Calculated properties

Calculations on tetragonal SnZr₂Sb₃ (space group P4̄m2) with DFT-r2SCAN yield a CIELAB lightness L* of 78, an a* (CIELAB colour) of -2, a b* (CIELAB color) of 1 and a C* value in CIELAB color space of 2.